* Ti5TaIr2 (P-4m2, #115): PBEsol+DMFT largest lasting moment of a d shell in the paramagnet 0.192 μB, largest instantaneous moment of a d shell 1.624 μB
* MnFeCo3Ni3 (Cccm), -2% biaxial strain in the (001) plane: PBEsol+DMFT largest lasting moment of a d shell in the paramagnet 3.231 μB, largest instantaneous moment of a d shell 3.467 μB
* spinel MgTi2O4, biaxially strained by +1% in the (110) plane: PBEsol+DMFT largest lasting moment of a d shell in the paramagnet 0.496 μB, largest instantaneous moment of a d shell 1.368 μB, mass enhancement of the quasiparticles 1.790
* Rh4P4SeS3 (R3, #146): PBEsol+DMFT largest lasting moment of a d shell in the paramagnet 0.036 μB, largest instantaneous moment of a d shell 1.178 μB
* CaLaFe4Pb4 (P4/mmm, #123): PBEsol+DMFT largest lasting moment of a d shell in the paramagnet 2.463 μB, largest instantaneous moment of a d shell 2.679 μB
* VTe2 (P-3m1): PBEsol+DMFT largest lasting moment of a d shell in the paramagnet 1.219 μB, largest instantaneous moment of a d shell 2.202 μB
* V2CdCl6 (C2/m), Ti substituting for V, 1 in 6: PBEsol+DMFT (remark: not the ground state) largest lasting moment of a d shell in the paramagnet 2.971 μB, largest instantaneous moment of a d shell 3.046 μB
* Hf2Fe7 (C2/m, #12), [100], [010] shear strain component = +3.38%: PBEsol+DMFT largest lasting moment of a d shell in the paramagnet 1.526 μB, largest instantaneous moment of a d shell 2.252 μB, mass enhancement of the quasiparticles 2.955
* Hf2Ir2Co2InGa (I-4): PBEsol+DMFT largest lasting moment of a d shell in the paramagnet 0.665 μB, largest instantaneous moment of a d shell 1.502 μB, mass enhancement of the quasiparticles 2.030
* AlPtNi12Cu2 (I4/mmm, #139): PBEsol+DMFT largest lasting moment of a d shell in the paramagnet 0.324 μB, largest instantaneous moment of a d shell 1.033 μB, mass enhancement of the quasiparticles 2.005
* Li2PdGa (F-43m): PBEsol+DMFT largest lasting moment of a d shell in the paramagnet 0.015 μB, largest instantaneous moment of a d shell 0.639 μB, mass enhancement of the quasiparticles 1.005
* CuSiF6 (P-1, #2): PBEsol+DMFT largest lasting moment of a d shell in the paramagnet 0.970 μB, largest instantaneous moment of a d shell 0.985 μB
* LaMn12 (I4/mmm, #139): PBEsol+DMFT largest lasting moment of a d shell in the paramagnet 2.409 μB, largest instantaneous moment of a d shell 2.979 μB
* IrCo2Al, film with its surfaces parallel to the (110) planes, thickness ~7 Å, Ag replacing the outermost Al atoms: PBEsol+DMFT largest lasting moment of a d shell in the paramagnet 0.795 μB, largest instantaneous moment of a d shell 1.631 μB, mass enhancement of the quasiparticles 1.771
* MnFe3Ni3 (R3m, #160): PBEsol+DMFT largest lasting moment of a d shell in the paramagnet 2.546 μB, largest instantaneous moment of a d shell 3.072 μB
* Co4Al3Ge (Pmmm, #47): PBEsol+DMFT largest lasting moment of a d shell in the paramagnet 0.295 μB, largest instantaneous moment of a d shell 1.345 μB, mass enhancement of the quasiparticles 1.557
* Fe4PtPd (F-43m, #216), +1% [001] uniaxial strain: PBEsol+DMFT largest lasting moment of a d shell in the paramagnet 2.012 μB, largest instantaneous moment of a d shell 2.463 μB
* Nb2InC MAX phase: PBEsol+DMFT largest lasting moment of a d shell in the paramagnet 0.076 μB, largest instantaneous moment of a d shell 1.702 μB, mass enhancement of the quasiparticles 1.085
* TiFe2Si3 (Cmmm): PBEsol+DMFT largest lasting moment of a d shell in the paramagnet 0.182 μB, largest instantaneous moment of a d shell 1.656 μB, mass enhancement of the quasiparticles 1.239
* Sc3HfCo4 (Pmmm, #47), biaxially strained by -1.5% in the (001) plane: PBEsol+DMFT largest lasting moment of a d shell in the paramagnet 0.261 μB, largest instantaneous moment of a d shell 1.419 μB, mass enhancement of the quasiparticles 1.488
* triple perovskite Ba3NiNb2O9, -1.5% [11-20] uniaxial strain: PBEsol+DMFT largest lasting moment of a d shell in the paramagnet 1.865 μB, largest instantaneous moment of a d shell 1.908 μB
* Fe2Rh8Zn2SnPb3 (I4/mmm, #139), +0.8% [001] uniaxial strain: PBEsol+DMFT largest lasting moment of a d shell in the paramagnet 2.865 μB, largest instantaneous moment of a d shell 2.984 μB
* Hf2Co3NiSi4 (P-4m2, #115), tantalum dopant on a hafnium site (TaHf), substitution level 1/8: PBEsol+DMFT largest lasting moment of a d shell in the paramagnet 0.331 μB, largest instantaneous moment of a d shell 1.361 μB
* CrAsSe (P2_13, #198): PBEsol+DMFT largest lasting moment of a d shell in the paramagnet 3.253 μB, largest instantaneous moment of a d shell 3.471 μB